Simulation summary

Mn6SbO12 [R-3] | r2SCAN+U | antimony electric field gradient (Vzz): 2.06 ×10²¹ V/m² | quadrupole asymmetry parameter for antimony: 0.00 | magnitude of the Sb quadrupole coupling constant: 27.1 MHz | highest nuclear quadrupole resonance frequency of antimony: 8.13 MHz
Li2SnF6 [P321] | r2SCAN (remark: without LO-TO splitting) | highest optical phonon frequency at Γ: 594 cm⁻¹
Sr2BiO4 [Pbam] | r2SCAN | R(450 nm): 18 % | R(550 nm): 17 % | R(633 nm): 14 % | R(650 nm): 13 %
NaTa6Ni30Cu6Te6 [Cmmm] | r2SCAN+rVV10 | average volume per atom: 14.6 Å3/atom
Co2Pt [Cmcm] | r2SCAN | density of states at the Fermi energy: 0.53 per eV per atom
MgHg4STe4 [Imm2] | PBEsol | GH: 13.74 GPa | E_Hill: 37.28 GPa | νH: 0.357 | polycrystalline longitudinal sound velocity: 2.945 km s⁻¹ | transverse wave speed cT in a polycrystalline solid: 1.390 km s⁻¹ | Debye temperature (elastic): 146.7 K
Ba2CoO4 [Pnma] | r2SCAN+U | net magnetic moment μ: 0.00 μB/atom
TiTa4Mo5 [P4/mmm] | r2SCAN | computed Eg (with SOC): 0.00 eV